Simulation summary

Sr5Ca5Sb6 (Amm2, #38) by r2SCAN+rVV10 → E_hull 17 meV atom⁻¹, cohesive energy Ec 3.54 eV per atom, theoretical density 4.29 g cm⁻³, ΔHf (incl. SOC) -1.193 eV per atom
Pb6CdSTe6 (R3m, #160) by DFT-LDA (remark: doubtful: it includes the strain energy of another functional's geometry) → formation energy -0.4 eV per atom
YVO4 (I41/amd, #141), temperature: 300 by Boltzmann equation in r2SCAN → r2SCAN BTE lattice thermal conductivity at 300 K, averaged over x, y and z 9.28 W m-1 K-1, lattice thermal conductivity along the least conductive direction at 300 K (BTE, r2SCAN) 8.14 W m-1 K-1, ratio of maximum to minimum directional lattice thermal conductivity at 300 K from the Boltzmann transport equation with the r2SCAN functional 1.42, r2SCAN BTE mode-averaged phonon linewidth normalized by frequency at 300 K 1.85 %, r2SCAN BTE coherent share of κ_lat at 300 K 4.90 % [experiment: thermal conductivity = 9.6 W/(m K) (zircon, single crystal, along a, 300 K, undoped)]
YbVO3 (P-1, #2) by r2SCAN+U → Yb-site μ_spin magnitude (incl. SOC) 0.57 μB, net spin magnetic moment including spin–orbit interaction 1.10 μB per formula unit
I4/mmm Gd2BiO2(101) on P-31m Ta2N(10-10) by r2SCAN+rVV10 → interfacial work of separation 2.38 J/m2, closest atomic contact across the interface 2.09 Å, work function difference (Gd2BiO2 minus Ta2N) -0.59 eV
Ba2HfNbTe6 (P1) by r²SCAN → total magnetic moment per atom 0.0 Bohr magnetons per atom
Ca3HfZr2N6 (C2/m, #12), Nb_Hf defect by DD-RSH-CAM → ε(0/1+) − Ev 1.54 eV, Ec − ε(0/1+) 0.00 eV
Ru2Rh3CoAl6 (I4/mmm, #139), Ru_Al× defect (next to 2 Co, 4 Rh and 2 Ru), 24-atom supercell by GGA-PBEsol → electronic DOS in a window of about ±0.4 eV centered on the Fermi energy 0.429 states/eV per atom, degree of spin polarisation around EF -6.78 %, largest single-site spin moment (m_max) 1.082 μB
FrReF8 (P4/nmm, #129) by r²SCAN → conduction-band effective mass 16.00 m_0
BaCaAs2 (P-6m2, #187), 300 K by r2SCAN+rVV10 → ω at 50% κph accumulation 54 cm⁻¹, ω at 90% κph accumulation 95 cm⁻¹
K2Zn2(SO4)3 (P213) by r²SCAN → shear elastic modulus 31.8 GPa, elastic modulus (E) 81.5 GPa, Poisson's coefficient ν 0.28, theoretical density 3.38 g cm⁻³, bulk modulus 61.5 GPa, elastic anisotropy index Aᵁ 0.03
amorphous 85.7HfO2-14.3Lu2O3 (mol%) by r2SCAN with HSE06's shift (remark: a learned potential made the glass) → theoretical Tauc gap 5.537 eV, refractive index at a wavelength of 633 nm 2.055
amorphous Si4O5N2, Nb on Si's site, mean over sites by r²SCAN (remark: the same calculation in HSE06 failed its lab check in oxides; a learned potential made the glass) → ε(0/1+) − Ev 1.68 eV, ε(1−/0) − Ev 3.40 eV
La7Mg5Hf3TaO24 (P1, #1), ion: Mn2+ by r2SCAN+U, scaled to measurement → r2SCAN+U-derived photon energy of Mn(II) emission 2.12 eV
KIn3Cr2O8(OH)6 (R-3m, #166) by r²SCAN → Fröhlich polaron constant α of conduction electrons 9.99, αh 4.11, hole-polaron binding energy Eb 201 meV, mean longitudinal optical phonon energy 44 meV
HfZr3Sb4 (R3) by r²SCAN → optical dielectric constant (real part, 633 nm) 7.3, dielectric loss factor ε″ at 633 nm wavelength 18
CaP (P-6m2, #187) by r²SCAN (remark: signs depend on the cell's orientation) → second-order NLO tensor element d22 -9.76 pm/V
C14H24Si2 (C2/m, #12) by r²SCAN → theoretical VBM–CBM gap 5.0 eV
a-Dy0.8Mg0.2O1.4 deposited on GaN by r2SCAN with hybrid band edges (remark: a learned potential made the glass; 4f levels left out) → hole injection barrier 0.941 eV
SrHfSi3O9 (P-6c2, #188), Gd_Sr defect by r2SCAN with HSE06 band edges (remark: 4f levels left out) → ε(0/1+) − Ev 5.42 eV
Ba2Sc2O5 (Ima2), at 600 K by r²SCAN → cubic anharmonic force as a percentage of the harmonic force at classical thermal displacements 23, percentage share of four-phonon interactions in the scattering of heat-conducting phonons 16, Wigner coherence term as a percentage of total κL 32
Re4S4Te3Se (R3m, #160), biaxial ε∥ = -0.5%, (0001) plane by rSCAN (remark: doubtful: the gap is so narrow that the bands may be crossed or inverted) → theoretical VBM–CBM gap 0.1 eV
Ti2CoGe2 (C2/m) by r²SCAN → C11 264 GPa, C12 124 GPa, C13 94.2 GPa, C22 227 GPa, C23 125 GPa, C33 238 GPa
BiScTe3 (R3m, #160) by r2SCAN+rVV10 → theoretical min. direct gap 1.40 eV